Compound & Space group & Functional & Unit cell volume [Å³] & Number of atoms in the cell \\
\hline
monoclinic Cr(SO4)F & C2/c, monoclinic & GGA-PBE & 343.0 & 28 \\